Simulation summary

[r²SCAN] Ba2AgAu2 (P4/mbm): hull distance = 57 meV/atom, cohesive energy = 3.36 eV atom⁻¹, DOS(E_F) = 0.51 per eV per atom, Sommerfeld parameter γ from the bare DOS at E_F = 6.00 mJ/(mol K²), theoretical density = 8.29 g/cm^3, heat of formation with spin-orbit effects included = -0.591 eV atom⁻¹
[r2SCAN+U] CaBi4Cu3O12 (Im-3): hull distance = 100 meV/atom, DOS(E_F) = 0.13 per eV per atom, Sommerfeld parameter γ from the bare DOS at E_F = 6.2 mJ/(mol K²), theoretical density = 7.91 g/cm^3, heat of formation with spin-orbit effects included = -1.119 eV atom⁻¹
[r²SCAN] Zn3Ir4Ti (I4/mmm): hull distance = 31 meV/atom, cohesive energy = 5.21 eV atom⁻¹, DOS(E_F) = 0.33 per eV per atom, Sommerfeld parameter γ from the bare DOS at E_F = 6.24 mJ/(mol K²), theoretical density = 15.27 g/cm^3, heat of formation with spin-orbit effects included = -0.493 eV atom⁻¹
[r²SCAN] NiSrSi3 (I4mm): hull distance = 15 meV/atom, cohesive energy = 4.54 eV atom⁻¹, DOS(E_F) = 0.31 per eV per atom, Sommerfeld parameter γ from the bare DOS at E_F = 3.60 mJ/(mol K²), theoretical density = 4.50 g/cm^3
[r²SCAN] NiZr2As (P21/m): hull distance = 0.0 meV/atom, cohesive energy = 5.66 eV atom⁻¹, DOS(E_F) = 0.62 per eV per atom, Sommerfeld parameter γ from the bare DOS at E_F = 5.84 mJ/(mol K²), theoretical density = 7.44 g/cm^3
[r²SCAN] Zr3CrS6 (R-3): hull distance = 6 meV/atom, cohesive energy = 5.49 eV atom⁻¹, DOS(E_F) = 0.28 per eV per atom, Sommerfeld parameter γ from the bare DOS at E_F = 6.6 mJ/(mol K²), theoretical density = 4.19 g/cm^3
[r²SCAN] Rh5Sc3B2 (P4/mbm): hull distance = 0.0 meV/atom, cohesive energy = 6.11 eV atom⁻¹, DOS(E_F) = 0.36 per eV per atom, Sommerfeld parameter γ from the bare DOS at E_F = 8.4 mJ/(mol K²), theoretical density = 8.08 g/cm^3
[r2SCAN+rVV10] NiTaSe2 (P21/c): hull distance = 75 meV/atom, cohesive energy = 5.32 eV atom⁻¹, DOS(E_F) = 0.26 per eV per atom, Sommerfeld parameter γ from the bare DOS at E_F = 2.48 mJ/(mol K²), theoretical density = 8.56 g/cm^3, heat of formation with spin-orbit effects included = -0.659 eV atom⁻¹
[r²SCAN] Zn3Sr (Pnma): hull distance = 29 meV/atom, cohesive energy = 1.78 eV atom⁻¹, DOS(E_F) = 0.49 per eV per atom, Sommerfeld parameter γ from the bare DOS at E_F = 4.64 mJ/(mol K²), theoretical density = 5.39 g/cm^3
[r²SCAN] MoCoRu2 (P4/mmm): hull distance = 109 meV/atom, cohesive energy = 5.66 eV atom⁻¹, DOS(E_F) = 0.74 per eV per atom, Sommerfeld parameter γ from the bare DOS at E_F = 6.96 mJ/(mol K²), theoretical density = 11.17 g/cm^3
[r²SCAN] Ti10Ge6C (P-31m): hull distance = 0.0 meV/atom, cohesive energy = 5.40 eV atom⁻¹, DOS(E_F) = 0.51 per eV per atom, Sommerfeld parameter γ from the bare DOS at E_F = 20.6 mJ/(mol K²), theoretical density = 6.00 g/cm^3
[r²SCAN] Co2MgLa6 (C2/m): hull distance = 66 meV/atom, cohesive energy = 3.87 eV atom⁻¹, DOS(E_F) = 0.83 per eV per atom, Sommerfeld parameter γ from the bare DOS at E_F = 17.55 mJ/(mol K²), theoretical density = 6.20 g/cm^3